First-principles data

| Compound | Space group | System | Functional | Result |
|---|---|---|---|---|
| monoclinic ordered Cd0.8Hg0.2O | C2/m | under biaxial strain of +3.6% in the (001) plane | r2SCAN | longest distance from Hg to its first shell of neighbours 2.565 Å; strain normal to the (001) plane -3.741 % |
| orthorhombic ordered Cd0.5Hg0.5Se0.5Te0.5 | Pmm2 | - | r2SCAN | longest distance from Hg to its first shell of neighbours 2.815 Å |